Calculated properties

Within r2SCAN+rVV10, LaWO4Cl (Pnma) is found to have a volume of the conventional unit cell (28 atoms) of 440.2 Å³. In2B2P3As (Pmm2) was studied in PET-MAD-S 1.6 (machine-learned potential), where its volume of the conventional unit cell (8 atoms) equals 146.8 Å³.